Computed values

According to DFT (r2SCAN), HfTi3 [No. 59] has an energy above hull of 44 meV/atom, a cohesive energy of 5.07 eV/atom, a states at Fermi level of 0.84 per eV per atom, an unenhanced Sommerfeld coefficient of 7.96 mJ/(mol K²), a density of 7.20 g/cm³ and a formation energy with spin-orbit coupling of 0.027 eV/atom.
At the r2SCAN+rVV10 level, SrCa3Pd2 [C2/m] shows an energy above hull of 41 meV/atom, a cohesive energy of 3.37 eV/atom, a states at Fermi level of 0.48 per eV per atom, an unenhanced Sommerfeld coefficient of 6.72 mJ/(mol K²) and a density of 3.68 g/cm³.
At the DFT (r2SCAN) level, UCu2As2 [No. 164] shows an energy above hull of 3 meV/atom, a states at Fermi level of 0.38 per eV per atom, an unenhanced Sommerfeld coefficient of 4.45 mJ/(mol K²), a density of 9.11 g/cm³ and a formation energy with spin-orbit coupling of -0.564 eV/atom.
According to DFT (r2SCAN), V8W5 [No. 166] has an energy above hull of 93 meV/atom, a cohesive energy of 5.91 eV/atom, a states at Fermi level of 0.51 per eV per atom, an unenhanced Sommerfeld coefficient of 15.7 mJ/(mol K²), a density of 11.75 g/cm³ and a formation energy with spin-orbit coupling of 0.033 eV/atom.
At the DFT (r2SCAN) level, Sr2Rh3Ge [No. 166] shows an energy above hull of 9 meV/atom, a cohesive energy of 4.49 eV/atom, a states at Fermi level of 0.49 per eV per atom, an unenhanced Sommerfeld coefficient of 6.84 mJ/(mol K²) and a density of 8.11 g/cm³.
According to DFT (r2SCAN), NdNi2Sb2 [P4/nmm] (remark: 4f levels left out) has an energy above hull of 0.0 meV/atom, a states at Fermi level of 0.41 per eV per atom, an unenhanced Sommerfeld coefficient of 4.80 mJ/(mol K²), a density of 8.49 g/cm³ and a formation energy with spin-orbit coupling of -0.677 eV/atom.
According to DFT (r2SCAN), Sr3CuSn3 [No. 12] has an energy above hull of 43 meV/atom, a cohesive energy of 3.36 eV/atom, a states at Fermi level of 0.29 per eV per atom, an unenhanced Sommerfeld coefficient of 4.83 mJ/(mol K²), a density of 5.32 g/cm³ and a formation energy with spin-orbit coupling of -0.641 eV/atom.
According to DFT (r2SCAN), Sc2Pd3Si4 [No. 64] has an energy above hull of 72 meV/atom, a cohesive energy of 5.09 eV/atom, a states at Fermi level of 0.42 per eV per atom, an unenhanced Sommerfeld coefficient of 8.82 mJ/(mol K²) and a density of 6.20 g/cm³.